Crystal & Symmetry & Method & Remark & Result \\
\hline
CaAl4O7 & Pmn21 & r²SCAN & has imaginary modes & largest imaginary phonon frequency -55 1/cm; highest phonon frequency ω_max 979 1/cm; zone-center wavenumber νLO of the highest longitudinal mode 979 1/cm \\
ordered ZnSiAs1.5P0.5 & C2 & HSE06+SOC & - & intrinsic conductivity normalised by the scattering time τ along the axis of highest σ at 900 K 0.00015 ×10¹⁸ per Ω m s; undoped conductivity-to-relaxation-time ratio in the second most conductive principal direction at 900 K 0.00014 ×10¹⁸ per Ω m s; undoped electrical conductivity normalised by relaxation time τ (third principal axis, 900 K) 0.00013 ×10¹⁸ per Ω m s \\
ordered Ba0.5Sr0.5InAl & P4mm & GGA-PBEsol & - & computed band gap 0.00 eV \\
Pnna GeAsSe(001)/Ia-3 Sc2O3(100) interface & - & r2SCAN+rVV10 with HSE06 band edges & - & VBM of the film relative to the substrate 0.98 eV; CBM of the film relative to the substrate -2.43 eV \\
Ta2CuAl5 & P4/mmm & PET-OMAD-S (machine-learned potential) & - & V/N 15.3 A^3/atom \\
Ca8LaPt6 & R-3 & r²SCAN & - & reflectivity (450 nm) 43 %; reflectivity (550 nm) 29 %; reflectivity (633 nm) 47 %; reflectivity (650 nm) 52 % \\
La2TaNb3Ru6 & I4mm & r²SCAN & - & DOS near EF (about ±0.4 eV) 0.583 states/eV per atom; highest phonon frequency at q = 0 for the cell used in the calculation 259.0 1/cm \\
Tl2MoI4Cl2 & P-1 & r2SCAN+U+rVV10 & - & number of 6s electrons per thallium atom in filled states 2.0; thallium 6s band centre (filled states only, valence band top at zero) -3.92 eV; number of 6p electrons per thallium atom in filled states 0.9; number of 4d electrons per molybdenum atom in filled states 4.7; molybdenum 4d band centre (filled states only, valence band top at zero) -2.77 eV; number of 5p electrons per iodine atom in filled states 5.1 \\
MgNi4Cu & F-43m & r²SCAN & - & NN Ni–Ni separation 2.33 Å; shortest Mg–Ni distance 2.74 Å; shortest Ni–Cu distance 2.74 Å \\
CaBiF5 & P21/c & r²SCAN & - & energy above the convex hull 38 meV/atom; cohesion energy 4.52 eV/atom; crystal density 5.52 g/cm^3; energy of formation including the spin-orbit interaction -3.190 eV/atom \\
La2PtAl6 & P-3m1 & r²SCAN & - & absorption cross section per unit volume of a small sphere in water from 400 to 700 nm 14 μm²/μm³; absorption cross section per unit volume of a small sphere in water from 700 to 1350 nm 4.7 μm²/μm³ \\
Sr2MgAs2 & Ibam & r2SCAN+rVV10 & - & energy above the convex hull 26 meV/atom; cohesion energy 3.62 eV/atom; crystal density 4.12 g/cm^3 \\